When monoclinic AgInMoO5 (C2/c) is calculated with DFT (r2SCAN), the field gradient Vzz (Mo) is 4.33 ×10²¹ V/m², the field gradient's asymmetry (Mo) is 0.27, the quadrupole coupling size (Mo) is 2.30 MHz and the highest NQR line (Mo) is 0.682 MHz.
We ran r²SCAN+rVV10 on tetragonal Ba2Au3SnSb4 (P-4m2) and found that its field gradient Vzz (Ba) is 1.80 ×10²¹ V/m², its field gradient's asymmetry (Ba) is 0.53, its quadrupole coupling size (Ba) is 10.3 MHz, its highest NQR line (Ba) is 5.37 MHz, its field gradient Vzz (Sn) is -19.6 ×10²¹ V/m² and its field gradient's asymmetry (Sn) is 0.00.
When cubic MoSi (P213) is calculated with DFT (r2SCAN), the field gradient Vzz (Mo) is -3.50 ×10²¹ V/m², the field gradient's asymmetry (Mo) is 0.00, the quadrupole coupling size (Mo) is 1.86 MHz, the highest NQR line (Mo) is 0.559 MHz, the field gradient Vzz (Si) is -3.26 ×10²¹ V/m² and the field gradient's asymmetry (Si) is 0.00.
We ran r²SCAN+U on orthorhombic SrCeO2Br (Cmc21) and found that its field gradient Vzz (Sr) is 8.71 ×10²¹ V/m², its field gradient's asymmetry (Sr) is 0.12, its quadrupole coupling size (Sr) is 64.2 MHz, its highest NQR line (Sr) is 10.7 MHz, its field gradient Vzz (O) is 0.91 ×10²¹ V/m² and its field gradient's asymmetry (O) is 0.27.
We ran DFT (r2SCAN) on tetragonal CeGa2Al2 (I4/mmm) and found that its field gradient Vzz (Ga) is 3.11 ×10²¹ V/m², its field gradient's asymmetry (Ga) is 0.15, its quadrupole coupling size (Ga) is 12.9 MHz, its highest NQR line (Ga) is 6.46 MHz, its field gradient Vzz (Al) is -1.23 ×10²¹ V/m² and its field gradient's asymmetry (Al) is 0.02.
We ran DFT (r2SCAN) on rhombohedral AgMgF3 (R-3c) and found that its field gradient Vzz (F) is 2.37 ×10²¹ V/m² and its field gradient's asymmetry (F) is 0.77.
We ran r²SCAN+rVV10 on monoclinic Ni3CoTe8 (C2/m) and found that its field gradient Vzz (Co) is 2.09 ×10²¹ V/m², its field gradient's asymmetry (Co) is 0.12, its quadrupole coupling size (Co) is 21.2 MHz and its highest NQR line (Co) is 4.53 MHz.
We ran r²SCAN+rVV10 on Cs2Y2PuS6 (C2/m) and found that its field gradient Vzz (Cs) is -13.3 ×10²¹ V/m², its field gradient's asymmetry (Cs) is 0.05, its quadrupole coupling size (Cs) is 1.10 MHz, its highest NQR line (Cs) is 0.236 MHz, its field gradient Vzz (Y) is 2.70 ×10²¹ V/m² and its field gradient's asymmetry (Y) is 0.19.
We ran DFT (r2SCAN) on monoclinic Ag3(AsO4)2 (P21/c) and found that its field gradient Vzz (As) is -6.34 ×10²¹ V/m², its field gradient's asymmetry (As) is 0.61, its quadrupole coupling size (As) is 47.7 MHz and its highest NQR line (As) is 25.3 MHz.
We ran r²SCAN+rVV10 on rhombohedral K3PbIn3Br8 (R-3m) and found that its field gradient Vzz (In) is 1.18 ×10²¹ V/m², its field gradient's asymmetry (In) is 0.56, its quadrupole coupling size (In) is 22.1 MHz and its highest NQR line (In) is 3.59 MHz.
When cubic Cs3TeO4Cl (P-43m) is calculated with r²SCAN+rVV10, the field gradient Vzz (Cs) is -8.96 ×10²¹ V/m², the field gradient's asymmetry (Cs) is 0.00, the quadrupole coupling size (Cs) is 0.743 MHz, the highest NQR line (Cs) is 0.159 MHz, the field gradient Vzz (Te) is 0.00 ×10²¹ V/m² and the field gradient Vzz (Cl) is 0.00 ×10²¹ V/m².
We ran DFT (r2SCAN) on cubic Rh3BiH (Pm-3m) and found that its field gradient Vzz (Rh) is -3.04 ×10²¹ V/m², its field gradient's asymmetry (Rh) is 0.00, its field gradient Vzz (Bi) is 0.00 ×10²¹ V/m² and its field gradient Vzz (H) is 0.00 ×10²¹ V/m².
When orthorhombic Pd3Bi2Sb (Cmcm) is calculated with DFT (r2SCAN), the field gradient Vzz (Bi) is 9.48 ×10²¹ V/m², the field gradient's asymmetry (Bi) is 0.40, the quadrupole coupling size (Bi) is 96.7 MHz, the highest NQR line (Bi) is 15.9 MHz, the field gradient Vzz (Sb) is -3.23 ×10²¹ V/m² and the field gradient's asymmetry (Sb) is 0.23.
We ran DFT (r2SCAN) on tetragonal CaY3Ru2 (P4/mmm) and found that its field gradient Vzz (Ca) is -1.30 ×10²¹ V/m², its field gradient's asymmetry (Ca) is 0.00, its quadrupole coupling size (Ca) is 1.28 MHz, its highest NQR line (Ca) is 0.274 MHz, its field gradient Vzz (Ru) is 2.66 ×10²¹ V/m² and its field gradient's asymmetry (Ru) is 0.00.
When HoCuO3 (Pbcm) is calculated with DFT (r2SCAN), the field gradient Vzz (Cu) is -9.27 ×10²¹ V/m², the field gradient's asymmetry (Cu) is 0.05, the quadrupole coupling size (Cu) is 49.3 MHz and the highest NQR line (Cu) is 24.7 MHz.
When monoclinic Li4MnSi2O7 (Cc) is calculated with r²SCAN+U, the field gradient Vzz (Mn) is 2.20 ×10²¹ V/m², the field gradient's asymmetry (Mn) is 0.48, the quadrupole coupling size (Mn) is 17.5 MHz and the highest NQR line (Mn) is 5.05 MHz.